Simulation summary

- CsSnFBr2 (space group P21/m), (010) surface, 6.6 Å film: optB88-vdW (remark: doubtful: it includes the strain energy of another functional's geometry) surface energy 0.41 J/m²
- Al5 Mn1 (space group P-62m, hexagonal): DFT (r2SCAN) mean spins with what they induce (Mn) 2.08 μB